## Nb2Co [I4/mcm]
r²SCAN results
E_above_hull: 0.0 meV per atom
cohesive energy Ec: 5.96 eV per atom
total DOS at the Fermi energy: 0.83 per eV per atom
unrenormalised electronic heat capacity coefficient: 5.85 mJ/(mol K²)
crystallographic density Dx: 8.80 g/cm3

## Pb2AsAt [R-3m]
r2SCAN+rVV10 results
E_above_hull: 0.0 meV per atom
total DOS at the Fermi energy: 0.05 per eV per atom
unrenormalised electronic heat capacity coefficient: 0.44 mJ/(mol K²)
crystallographic density Dx: 8.70 g/cm3
ΔHf (incl. SOC): -0.203 eV per atom